When CaAg2Al2 [P4/nmm] is calculated with r²SCAN, the ħω_p is 5.79 eV, the rms Fermi velocity ⟨v_F²⟩^(1/2) is 7.59 ×10⁵ m/s, the resistivity–mean free path product (ρλ) is 11.6 ×10⁻¹⁶ Ω m², the ħω_p,min is 4.38 eV, the maximum plasma frequency is 6.38 eV and the resistivity × MFP along the best axis is 9.58 ×10⁻¹⁶ Ω m².
When MnRhGe [Ima2] is calculated with r²SCAN, the ħω_p is 2.58 eV, the rms Fermi velocity ⟨v_F²⟩^(1/2) is 3.16 ×10⁵ m/s, the resistivity–mean free path product (ρλ) is 26.8 ×10⁻¹⁶ Ω m², the ħω_p,min is 2.09 eV, the maximum plasma frequency is 3.22 eV and the resistivity × MFP along the best axis is 16.6 ×10⁻¹⁶ Ω m².
When Zr6RuIr5 [P2/m] is calculated with r²SCAN, the ħω_p is 4.21 eV, the rms Fermi velocity ⟨v_F²⟩^(1/2) is 4.39 ×10⁵ m/s, the resistivity–mean free path product (ρλ) is 13.3 ×10⁻¹⁶ Ω m², the ħω_p,min is 3.44 eV, the maximum plasma frequency is 4.84 eV and the resistivity × MFP along the best axis is 9.87 ×10⁻¹⁶ Ω m².
When La7Sn3 [C2/m] is calculated with r²SCAN, the ħω_p is 2.33 eV, the rms Fermi velocity ⟨v_F²⟩^(1/2) is 2.52 ×10⁵ m/s, the resistivity–mean free path product (ρλ) is 24.3 ×10⁻¹⁶ Ω m², the ħω_p,min is 1.84 eV, the maximum plasma frequency is 2.72 eV and the resistivity × MFP along the best axis is 17.7 ×10⁻¹⁶ Ω m².
We ran r²SCAN on Nd5Ru19P12 [P-62m] and found that its ħω_p is 1.98 eV, its rms Fermi velocity ⟨v_F²⟩^(1/2) is 2.30 ×10⁵ m/s, its resistivity–mean free path product (ρλ) is 30.8 ×10⁻¹⁶ Ω m², its ħω_p,min is 1.22 eV, its maximum plasma frequency is 2.96 eV and its resistivity × MFP along the best axis is 14.1 ×10⁻¹⁶ Ω m².
We ran r²SCAN on Zr2CoRu [P4/mmm] and found that its ħω_p is 4.31 eV, its rms Fermi velocity ⟨v_F²⟩^(1/2) is 4.99 ×10⁵ m/s, its resistivity–mean free path product (ρλ) is 14.1 ×10⁻¹⁶ Ω m², its ħω_p,min is 4.21 eV, its maximum plasma frequency is 4.36 eV and its resistivity × MFP along the best axis is 13.8 ×10⁻¹⁶ Ω m².
We ran r²SCAN on MgZr8 [I4/mmm] and found that its ħω_p is 2.62 eV, its rms Fermi velocity ⟨v_F²⟩^(1/2) is 2.46 ×10⁵ m/s, its resistivity–mean free path product (ρλ) is 19.5 ×10⁻¹⁶ Ω m², its ħω_p,min is 2.32 eV, its maximum plasma frequency is 2.75 eV and its resistivity × MFP along the best axis is 18.0 ×10⁻¹⁶ Ω m².
When ErWC2 [Pnma] is calculated with r²SCAN, the ħω_p is 3.31 eV, the rms Fermi velocity ⟨v_F²⟩^(1/2) is 4.44 ×10⁵ m/s, the resistivity–mean free path product (ρλ) is 21.4 ×10⁻¹⁶ Ω m², the ħω_p,min is 2.58 eV, the maximum plasma frequency is 3.84 eV and the resistivity × MFP along the best axis is 17.0 ×10⁻¹⁶ Ω m².
When Na2Cr2As2H [I4/mmm] is calculated with r²SCAN, the ħω_p is 2.76 eV, the rms Fermi velocity ⟨v_F²⟩^(1/2) is 6.72 ×10⁵ m/s, the resistivity–mean free path product (ρλ) is 43.5 ×10⁻¹⁶ Ω m², the ħω_p,min is 0.05 eV, the maximum plasma frequency is 3.38 eV and the resistivity × MFP along the best axis is 29.0 ×10⁻¹⁶ Ω m².
When Y3Rh4In [P4/mmm] is calculated with r²SCAN, the ħω_p is 3.34 eV, the rms Fermi velocity ⟨v_F²⟩^(1/2) is 4.32 ×10⁵ m/s, the resistivity–mean free path product (ρλ) is 22.0 ×10⁻¹⁶ Ω m², the ħω_p,min is 3.11 eV, the maximum plasma frequency is 3.78 eV and the resistivity × MFP along the best axis is 19.8 ×10⁻¹⁶ Ω m².
We ran r²SCAN on Fe6CoNi [R-3m] and found that its ħω_p is 5.83 eV, its rms Fermi velocity ⟨v_F²⟩^(1/2) is 8.18 ×10⁵ m/s, its resistivity–mean free path product (ρλ) is 13.6 ×10⁻¹⁶ Ω m², its ħω_p,min is 5.74 eV, its maximum plasma frequency is 6.00 eV and its resistivity × MFP along the best axis is 12.4 ×10⁻¹⁶ Ω m².
When ZrAsSe [Immm] is calculated with r²SCAN, the ħω_p is 1.35 eV, the rms Fermi velocity ⟨v_F²⟩^(1/2) is 3.39 ×10⁵ m/s, the resistivity–mean free path product (ρλ) is 106 ×10⁻¹⁶ Ω m², the ħω_p,min is 0.68 eV, the maximum plasma frequency is 2.05 eV and the resistivity × MFP along the best axis is 49.5 ×10⁻¹⁶ Ω m².
When Co2Ni5Pd2 [C2/m] is calculated with r²SCAN, the ħω_p is 5.71 eV, the rms Fermi velocity ⟨v_F²⟩^(1/2) is 4.24 ×10⁵ m/s, the resistivity–mean free path product (ρλ) is 8.55 ×10⁻¹⁶ Ω m², the ħω_p,min is 5.44 eV, the maximum plasma frequency is 6.11 eV and the resistivity × MFP along the best axis is 7.62 ×10⁻¹⁶ Ω m².
We ran r²SCAN on La4Sn2O [P21/m] and found that its ħω_p is 1.13 eV, its rms Fermi velocity ⟨v_F²⟩^(1/2) is 2.05 ×10⁵ m/s, its resistivity–mean free path product (ρλ) is 85.0 ×10⁻¹⁶ Ω m², its ħω_p,min is 0.93 eV, its maximum plasma frequency is 1.37 eV and its resistivity × MFP along the best axis is 60.6 ×10⁻¹⁶ Ω m².
When NbRh2Pt [P4/mmm] is calculated with r²SCAN, the ħω_p is 4.82 eV, the rms Fermi velocity ⟨v_F²⟩^(1/2) is 4.21 ×10⁵ m/s, the resistivity–mean free path product (ρλ) is 10.3 ×10⁻¹⁶ Ω m², the ħω_p,min is 4.68 eV, the maximum plasma frequency is 4.88 eV and the resistivity × MFP along the best axis is 9.96 ×10⁻¹⁶ Ω m².
We ran r²SCAN on Sr2Ni2Cu15 [R-3m] and found that its ħω_p is 4.34 eV, its rms Fermi velocity ⟨v_F²⟩^(1/2) is 5.00 ×10⁵ m/s, its resistivity–mean free path product (ρλ) is 13.9 ×10⁻¹⁶ Ω m², its ħω_p,min is 3.99 eV, its maximum plasma frequency is 4.95 eV and its resistivity × MFP along the best axis is 11.3 ×10⁻¹⁶ Ω m².
When AuGaAl [P4/nmm] is calculated with r²SCAN, the ħω_p is 7.25 eV, the rms Fermi velocity ⟨v_F²⟩^(1/2) is 11.0 ×10⁵ m/s, the resistivity–mean free path product (ρλ) is 11.0 ×10⁻¹⁶ Ω m², the ħω_p,min is 6.68 eV, the maximum plasma frequency is 7.52 eV and the resistivity × MFP along the best axis is 10.2 ×10⁻¹⁶ Ω m².